DFT results

We ran HSE06 hybrid DFT on the B-F pair (B_{Si}–F_{O}) in disilicon dinitride oxide (space group Cmc21, #36) and found that its metastable (0/-) defect level above the top of the valence band is 6.39 eV and its metastable (0/-) defect level below the bottom of the conduction band is 0.22 eV.
When Ta on Zr's site next to interstitial O in monoclinic ZrO2 (space group P21/c) is calculated with r2SCAN meta-GGA (remark: Ta_Zr–O_i(+1) is lower with its parts further apart), the metastable (+/0) defect level above the top of the valence band is 1.56 eV.
When the Zr-vacancy pair (Zr_{In}–V_{In}) in bixbyite indium(III) oxide is calculated with HSE06 hybrid DFT, the metastable (0/-) defect level above the top of the valence band is 1.89 eV, the metastable (0/-) defect level below the bottom of the conduction band is 0.71 eV, the metastable (-/2-) defect level above the top of the valence band is 1.48 eV and the metastable (-/2-) defect level below the bottom of the conduction band is 1.13 eV.
We ran r2SCAN meta-GGA on the Si-vacancy pair (Si_{Ga}–V_{P}) in zinc-blende gallium(III) phosphide (remark: Si_Ga–v_P can rearrange into a lower defect) and found that its metastable (2+/+) defect level above the top of the valence band is 0.59 eV and its metastable (+/0) defect level above the top of the valence band is 0.54 eV.
When a C atom occupying a Si lattice site (C_{Si}) in α-quartz silicon dioxide (space group P3221, #154) is calculated with r2SCAN meta-GGA (remark: some electrons of C_Si(-2) may be the host's own; the host may rearrange around C_Si(-2)), the metastable (-/2-) defect level above the top of the valence band is 6.46 eV.
We ran HSE06 hybrid DFT on B on Al's site next to a vacancy of N in wurtzite AlN (space group P63mc) (remark: B_Al–v_N can rearrange into a lower defect) and found that its metastable (-/2-) defect level above the top of the valence band is 5.59 eV and its metastable (-/2-) defect level below the bottom of the conduction band is 0.01 eV.
We ran HSE06 hybrid DFT on the Sn-Sn pair (Sn_{C}–Sn_{C}) in diamond (carbon) (remark: Sn_C–Sn_C(0) may not be converged) and found that its metastable (0/-) defect level above the top of the valence band is 4.94 eV and its metastable (0/-) defect level below the bottom of the conduction band is 0.37 eV.
When the N-Nb pair (N_{O}–Nb_{Hf}) in monoclinic hafnia is calculated with r2SCAN meta-GGA, the metastable (3+/2+) defect level above the top of the valence band is 0.80 eV, the metastable (2+/+) defect level above the top of the valence band is 0.41 eV and the metastable (+/0) defect level above the top of the valence band is 0.49 eV.
We ran HSE06 hybrid DFT on the vacancy-H pair (V_{Cd}–H_{i}) in zinc-blende cadmium telluride (space group F-43m, #216) and found that its metastable (+/0) defect level above the top of the valence band is 0.43 eV, its metastable (+/0) defect level below the bottom of the conduction band is 1.09 eV, its metastable (0/-) defect level above the top of the valence band is 0.15 eV and its metastable (0/-) defect level below the bottom of the conduction band is 1.36 eV.
When the Ge-H pair (Ge_{Al}–H_{i}) in sapphire (aluminum oxide) is calculated with r2SCAN meta-GGA, the metastable (2+/+) defect level above the top of the valence band is 4.28 eV and the metastable (+/0) defect level above the top of the valence band is 3.13 eV.
When the Ga-Si pair (Ga_{Si}–Si_{C}) in 4H-silicon carbide is calculated with HSE06 hybrid DFT (remark: Ga_Si–Si_C(+5) can rearrange into a lower defect; Ga_Si–Si_C(+5) may not be converged; Ga_Si–Si_C can rearrange into a lower defect), the metastable (5+/4+) defect level above the top of the valence band is 0.51 eV and the metastable (5+/4+) defect level below the bottom of the conduction band is 2.63 eV.
We ran r2SCAN meta-GGA on the Si-H pair (Si_{Sc}–H_{i}) in bixbyite scandia and found that its metastable (2+/+) defect level above the top of the valence band is 4.04 eV, its metastable (+/0) defect level above the top of the valence band is 1.83 eV, its metastable (0/-) defect level above the top of the valence band is 4.69 eV and its metastable (-/2-) defect level above the top of the valence band is 4.61 eV.
When Si on La's site next to Zr on La's site in hexagonal La2O3 (space group P-3m1) is calculated with r2SCAN meta-GGA (remark: the host may rearrange around Si_La–Zr_La(0)), the metastable (0/-) defect level above the top of the valence band is 4.04 eV.
We ran PBE0 on the C-Cl pair (C_{O}–Cl_{O}) in beta-gallium(III) oxide (remark: C_O–Cl_O(+5) may not be converged; the host may rearrange around C_O–Cl_O(+5)) and found that its metastable (5+/4+) defect level above the top of the valence band is 2.39 eV.
When a vacancy of O next to a vacancy of Sn in rutile SnO2 (space group P42/mnm) is calculated with HSE06 hybrid DFT (remark: v_O–v_Sn can rearrange into a lower defect), the metastable (0/-) defect level above the top of the valence band is 1.46 eV and the metastable (0/-) defect level below the bottom of the conduction band is 1.38 eV.
We ran HSE06 hybrid DFT on Mg on Zn's site next to a vacancy of Zn in InGaZnO4 (space group P2/m) (an ordered alloy) (remark: the host may rearrange around Mg_Zn–v_Zn(+1); a lower state of Mg_Zn–v_Zn(+1) may be missing; the host may rearrange around Mg_Zn–v_Zn(0)) and found that its metastable (+/0) defect level above the top of the valence band is 1.27 eV and its metastable (+/0) defect level below the bottom of the conduction band is 1.72 eV.